| formula | space group | theory | overall share of the conduction edge's spins on one axis in r2SCAN [%] | valley splitting of the valence edge in r2SCAN [meV] |
|---|---|---|---|---|
| triclinic YSiAs₂F₁₃ | P1 | r²SCAN with spin-orbit coupling | 69 | 0.000 |
| orthorhombic ordered PbBr₀.₅Cl₁.₅ | Pmn2₁ | r²SCAN with spin-orbit coupling | 70 | 0.000 |